DFT results

orthorhombic Li3P7 (trilithium heptaphosphide) (P212121), at T = 300 K
functional: DFT-r2SCAN
phonon thermal conductivity in the a direction inside one 100 nm grain: 0.80 W/m·K
lattice thermal conductivity along the b axis within a single 100 nm grain: 0.73 W/m·K
intragranular κ_lat along the c axis (grain size 100 nm): 0.70 W/m·K

tetragonal Rh2Fe3 (I4/mmm)
functional: DFT-r2SCAN
mean Bader atomic volume of iron: 10.9 Å3
mean Bader atomic volume of rhodium: 16.4 Å3